r2SCAN + spin-orbit coupling predicts that conduction electrons in La<sub>2</sub>Al<sub>4</sub>O<sub>9</sub> (Pbam) has a maximum power factor divided by relaxation time at 300 K of 7.0 ×10¹⁰ W/(m K² s), a maximum power factor divided by relaxation time at 600 K of 8.2 ×10¹⁰ W/(m K² s) and a maximum power factor divided by relaxation time at 900 K of 7.7 ×10¹⁰ W/(m K² s).

r2SCAN + spin-orbit coupling predicts that holes in Rb2PtI6 (Fm-3m) (remark: The undoped crystal's own electrons and holes change the coefficient by 10 μV/K or more up to 10¹⁹ per cm³ at 600 K and up to 10²⁰ at 900 K, and the second set's often at heavier doping and lower temperature too. Those values, of which some even have their sign reversed, hang on the gap, and on giving electrons and holes the same relaxation time. r2SCAN usually makes a gap too narrow. HSE06 gives these bands a gap of 0.91 eV) has a maximum S²σ/τ at 300 K for abs(S) ≥ 100 μV/K of 11 ×10¹⁰ W/(m K² s).

r2SCAN + spin-orbit coupling gives conduction electrons in gray tin (elemental tin) (remark: The undoped crystal's own electrons and holes change the coefficient by 10 μV/K or more up to 10¹⁹ per cm³ at 300 K, up to 10²⁰ at 600 K and up to 10²⁰ at 900 K, and the second set's often at heavier doping and lower temperature too. Those values hang on the overlap, and on giving electrons and holes the same relaxation time. r2SCAN can close a real gap. HSE06 gives these bands no gap) a maximum S²σ/τ at 600 K for abs(S) ≥ 100 μV/K of 31 ×10¹⁰ W/(m K² s) and a maximum S²σ/τ at 900 K for abs(S) ≥ 100 μV/K of 62 ×10¹⁰ W/(m K² s).

HSE06 + spin-orbit coupling gives holes in ScAuSi (P-6m2) a maximum power factor divided by relaxation time at 300 K of 0.96 ×10¹⁰ W/(m K² s), a maximum power factor divided by relaxation time at 600 K of 3.3 ×10¹⁰ W/(m K² s) and a maximum power factor divided by relaxation time at 900 K of 5.5 ×10¹⁰ W/(m K² s).